Computed values

Calculations on Cs$_2$Mg(SCN)$_4$·2H$_2$O in C2/c with r²SCAN+rVV10 yield a F$_{vib}$(50 K) of 122 meV/atom, a F$_{vib}$(100 K) of 119 meV/atom, a F$_{vib}$(200 K) of 104 meV/atom, a F$_{vib}$(298 K) of 83 meV/atom, a F$_{vib}$(600 K) of -16 meV/atom and a F$_{vib}$(1000 K) of -196 meV/atom. With r²SCAN + spin-orbit coupling, we obtain for conduction electrons in double perovskite O$_6$SbSr$_2$Y a thermopower S with 1e+18 carriers/cm³ at 300 K of -394 μV/K, a thermopower S with 1e+19 carriers/cm³ at 300 K of -206 μV/K, a thermopower S with 1e+20 carriers/cm³ at 300 K of -94 μV/K and a thermopower S with 1e+21 carriers/cm³ at 300 K of -44 μV/K. With r²SCAN, we obtain for AsAu$_4$Ge$_3$Sr$_2$ in P$\bar{4}$m2 a modulus of elasticity in shear of 23.6 GPa, a Young's modulus E of 64.4 GPa, a Poisson's ratio σ of 0.37, a crystallographic density D$_x$ of 9.60 g cm⁻³, a bulk modulus of elasticity of 80.7 GPa and a universal anisotropy index A^U of 0.18. Calculations on Mg on Sc's site next to Zr on Sc's site in cubic Sc2O3 in Ia-3 with r²SCAN yield an ε(0/2-) − E$_v$ of 4.58 eV. With PBE, we obtain for Cs$_2$Hg$_3$S$_4$ in Ibam an E$_f$ of -0.59 eV atom⁻¹. Calculations on amorphous In54Sn30Zn16 oxide with r²SCAN+rVV10 (remark: a learned potential made the glass) yield a mass density ρ$_m$ of 6.61 g cm⁻³. Calculations on B2 NiAl in Pm-3m (at 300 K) with r²SCAN yield a percentage ratio of third-order to harmonic forces under classical thermal sampling of 17, a percentage of the inverse lifetime of heat-carrying phonons due to four-phonon collisions of 11 and a percentage of κ$_{lat}$ carried by phonon coherences of 1. Calculations on C$_6$H$_2$O$_2$N$_2$Cl$_2$ in P$\bar{1}$ with r²SCAN+rVV10 yield an electron effective mass m$_e$* at 10° to [111] of 1.6 m0, an electron effective mass m$_e$* at 27° to [10$\bar{1}$] of 3.2 m0 and an electron effective mass m$_e$* at 15° to [1$\bar{1}$1] of 6.6 m0. Calculations on Cu$_2$NaO$_{12}$Ta$_4$ in P$\bar{4}$m2 with r²SCAN yield a net magnetization of 0.05 Bohr magnetons per atom. With r²SCAN, we obtain for F$_{11}$Nb$_2$Sn in Ibam a spin polarization P of the electric current of 100 %. With r²SCAN with HSE06 band edges, we obtain for V on Ti's site in Y4Ti3GeO14 in R-3m (in the growth that favours it most) a formation energy in the +1 charge state with the Fermi level at the valence band maximum of -1.93 eV, a formation energy in the 0 charge state with the Fermi level at the valence band maximum of 0.43 eV and a formation energy in the -1 charge state with the Fermi level at the valence band maximum of 3.57 eV. With r²SCAN, we obtain for VNiAs in Pnma an As 4p electron count per atom (filled states) of 3.9 and an occupied As 4p band center relative to the Fermi level of -5.16 eV. Calculations on Al$_4$MgS$_7$ in Pmn2$_1$ with r²SCAN yield a highest polar LO phonon frequency of 534 1/cm. With HSE06, we obtain for the (100) surface of wurtz-stannite AgCd2GaSe4 in Pmn21 (ending in Se over 2 Cd, from the bulk band edges) a surface EA of 4.61 eV. Calculations on RuSc$_2$Si$_2$ in C2/m with r²SCAN yield a root-mean-square displacement of Sc along one axis at 298 K of 0.077 angstrom, a root-mean-square displacement of Ru along one axis at 298 K of 0.062 angstrom and a root-mean-square displacement of Si along one axis at 298 K of 0.072 angstrom. Calculations on Ga on Sb's site in orthorhombic Sb2Se3 in Pnma (site 4c at 0.36 0.25 0.96, in the growth that favours it most) with r²SCAN+rVV10 with HSE06 band edges (remark: further charges may be stable) yield a formation energy in the 0 charge state with the Fermi level at the valence band maximum of 0.73 eV, a formation energy in the -1 charge state with the Fermi level at the valence band maximum of 2.08 eV and a formation energy in the -2 charge state with the Fermi level at the valence band maximum of 3.13 eV. Calculations on AcSi$_2$ in P6/mmm with r²SCAN+rVV10 yield a weighted surface energy γ̄ (Wulff shape) of 0.85 J/m2, a percentage of total facet area from the dominant form in the equilibrium morphology of 44 %, a flatness of the Wulff construction of 1, a Wulff shape elongation of 1.2, a particle sphericity from the Wulff construction of 0.95 and a formation energy of a 5 nm nanoparticle of -0.440 eV atom⁻¹. With r²SCAN, we obtain for Au$_{10}$CaPd$_2$ in Fmmm a Pd quadrupolar coupling constant C$_Q$ (absolute value) of 86.6 MHz and a maximum palladium nuclear quadrupole resonance (NQR) frequency of 24.9 MHz. With r²SCAN, we obtain for CuLaPtSi$_2$ in I$\bar{4}$m2 a DOS at E$_F$ of 0.37 per eV per atom. With RPA@PBEsol, we obtain for AlFeSn in I4mm (remark: doubtful: it includes the strain energy of another functional's geometry) an E$_f$ of 0.03 eV atom⁻¹. With HSE06, we obtain for Bi-site P (P$_{Bi}$) in BiNiTe in P3m1 (substituted fraction x = 1/9) an energy of substitution of 0.37 eV. With r²SCAN, we obtain for tetragonal spinel Cu$_2$GeO$_4$(112) (top layer half a plane of O, then half a plane of Cu, half a plane of O and O) an occupied surface-state level above the bulk VBM of 0.19 eV, a lowest empty surface level below the bottom of the conduction band of 0.90 eV and an isotropic surface stress f (tensile positive) of -0.3 N/m. Calculations on PbSnTe$_2$ in R$\bar{3}$m with HSE06 + spin-orbit coupling yield an intrinsic a-axis conductivity per unit relaxation time (σ$_a$/τ) at T = 300 K of 0.28 ×10¹⁸ per Ω m s, an intrinsic a-axis conductivity per unit relaxation time (σ$_a$/τ) at T = 600 K of 1.6 ×10¹⁸ per Ω m s, an intrinsic a-axis conductivity per unit relaxation time (σ$_a$/τ) at T = 900 K of 4.6 ×10¹⁸ per Ω m s, an intrinsic c-axis conductivity normalised by the relaxation time τ at 300 K of 0.35 ×10¹⁸ per Ω m s, an intrinsic c-axis conductivity normalised by the relaxation time τ at 600 K of 1.8 ×10¹⁸ per Ω m s and an intrinsic c-axis conductivity normalised by the relaxation time τ at 900 K of 5.0 ×10¹⁸ per Ω m s. With r²SCAN+U and HSE06, we obtain for orthorhombic Cr2Mo3O12 in Pbcn a position of the strongest infrared absorption band of 831 1/cm, an intensity of the strongest infrared line of 3763 km/mol, a summed IR intensity ΣI_IR of 19032 km/mol and a highest polar LO phonon frequency of 1013 1/cm.